Simulation summary

Task: estimate the r²SCAN result for MgNiSi [I4/mmm].
Answer: hull distance 48 meV atom⁻¹, cohesive energy (E_coh) 4.06 eV atom⁻¹, electronic density of states at the Fermi level N(EF) 0.50 per eV per atom, γ_bare 3.54 mJ/(mol K²) and ρ_calc 4.11 g/cc

Task: estimate the PBEsol+DMFT result for HfZrTiN3 [P-3m1].
Answer: γ 5.274 mJ/(mol K²)

Task: estimate the r²SCAN result for SrGa2Si2O8 [C2/c].
Answer: heat capacity at constant volume (50 K) 44 J/(mol K), heat capacity at constant volume (100 K) 101 J/(mol K), heat capacity at constant volume (200 K) 176 J/(mol K), heat capacity at constant volume (298 K) 222 J/(mol K), heat capacity at constant volume (600 K) 286 J/(mol K) and heat capacity at constant volume (1000 K) 308 J/(mol K)

Q: What does r²SCAN give for KBaHg6 [P-6m2]?
A: The hull distance is 17 meV atom⁻¹, the cohesive energy (E_coh) is 1.08 eV atom⁻¹, the electronic density of states at the Fermi level N(EF) is 0.51 per eV per atom, the γ_bare is 9.68 mJ/(mol K²), the ρ_calc is 9.54 g/cc and the DFT+SOC formation energy is -0.378 eV atom⁻¹.

Q: What does r²SCAN give for YPdPt4 [P-6m2]?
A: The hull distance is 40 meV atom⁻¹, the cohesive energy (E_coh) is 5.87 eV atom⁻¹, the electronic density of states at the Fermi level N(EF) is 0.67 per eV per atom, the γ_bare is 9.42 mJ/(mol K²), the ρ_calc is 15.04 g/cc and the DFT+SOC formation energy is -0.701 eV atom⁻¹.

Task: estimate the r²SCAN result for HfZr2Fe [C2/m].
Answer: hull distance 111 meV atom⁻¹, cohesive energy (E_coh) 5.60 eV atom⁻¹, electronic density of states at the Fermi level N(EF) 0.89 per eV per atom, γ_bare 8.36 mJ/(mol K²), ρ_calc 8.70 g/cc and DFT+SOC formation energy 0.001 eV atom⁻¹

Task: estimate the PBEsol+DMFT result for TaRh [P21/m].
Answer: γ 3.126 mJ/(mol K²)

Q: What does PBEsol+DMFT give for Y2Cr2CoAl [C2/m]?
A: The γ is 28.080 mJ/(mol K²).

Q: What does r2SCAN+U give for AlCrW2O8 [P2/c]?
A: The vibrational entropy at 50 K is 8 J/(mol K), the vibrational entropy at 100 K is 36 J/(mol K), the vibrational entropy at 200 K is 110 J/(mol K), the vibrational entropy at 298 K is 185 J/(mol K), the vibrational entropy at 600 K is 356 J/(mol K) and the vibrational entropy at 1000 K is 500 J/(mol K).

Q: What does r²SCAN give for Zr2Cu2Ga [P4/mbm]?
A: The hull distance is 63 meV atom⁻¹, the cohesive energy (E_coh) is 4.74 eV atom⁻¹, the electronic density of states at the Fermi level N(EF) is 0.64 per eV per atom, the γ_bare is 7.50 mJ/(mol K²) and the ρ_calc is 7.46 g/cc.

Task: estimate the r²SCAN result for La3Ru2 [R-3c].
Answer: hull distance 87 meV atom⁻¹, cohesive energy (E_coh) 5.08 eV atom⁻¹, electronic density of states at the Fermi level N(EF) 0.44 per eV per atom, γ_bare 5.15 mJ/(mol K²) and ρ_calc 7.20 g/cc

Q: What does PBEsol+DMFT give for TiMoSSe3 [P3m1] ((0001) in-plane biaxial strain of +1.6%, no out-of-plane cell relaxation)?
A: The γ is 3.474 mJ/(mol K²).

Task: estimate the r²SCAN result for Ba4Ca3 [I4/mmm].
Answer: hull distance 14 meV atom⁻¹, cohesive energy (E_coh) 2.04 eV atom⁻¹, electronic density of states at the Fermi level N(EF) 0.74 per eV per atom, γ_bare 12.25 mJ/(mol K²) and ρ_calc 2.80 g/cc

Task: estimate the PBEsol+DMFT result for Ni5Ag [P4/mmm] (on the lattice of Ni5Cu).
Answer: γ 92.40 mJ/(mol K²)

Task: estimate the PET-OMAD-S (machine-learned potential) result for MoAl5 [P6322].
Answer: minimum optical phonon frequency ω_min at the Γ point (imaginary modes negative) 143.9 1/cm, orientation-averaged linear thermal expansion coefficient αL(300 K) 10.45 ppm/°C, linear thermal expansion coefficient perpendicular to the c axis at 300 K 10.57 ppm/°C, linear thermal expansivity along c at 300 K 10.22 ppm/°C, heat-capacity-weighted average of the mode Grüneisen parameters at 300 K 1.644 and molar heat capacity at constant pressure and 300 K 133.98 J/(mol K)

Task: estimate the PBEsol+DMFT result for NiAs-type titanium monosulphide (TiS).
Answer: γ 4.634 mJ/(mol K²)